Fr1 Ni1 O8 Se2 [P1̄, no. 2] was studied in r2SCAN+U, where its volume per atom equals 16.4 Å³ per atom.
Within HSE06, Al2 As4 Zn3 [I4̄2m, no. 121] is found to have a volume per atom of 21.5 Å³ per atom.
Ca1 Nb1 O6 W1 [Pc, no. 7] was studied in r2SCAN+U, where its volume per atom equals 12.6 Å³ per atom.
Within r2SCAN, Ag3Rh(PO4)2 [C2/m] is found to have a volume per atom of 11.9 Å³ per atom.
As1 Ge2 La6 Se3 [C2/m, no. 12] was studied in r2SCAN+rVV10, where its volume per atom equals 29.4 Å³ per atom.
Within r2SCAN, Ge4 Ni3 Pa2 Zn1 [P4̄m2, no. 115] is found to have a volume per atom of 16.2 Å³ per atom.
Within r2SCAN+rVV10, Na1 Nb1 Te2 [P6₃/mmc, no. 194] is found to have a volume per atom of 25.1 Å³ per atom.
Bi1 Ga5 [Cmmm, no. 65] was studied in r2SCAN, where its volume per atom equals 21.0 Å³ per atom.